Computed values

Rb2PtTe2 (rubidium platinum telluride) in Immm was studied in r2SCAN, where its total magnetic moment equals 0.00 μB per formula unit.

Within r2SCAN, PbMgF6 (lead magnesium fluoride) in R-3 is found to have a magnetic moment of 0.00 μB per formula unit.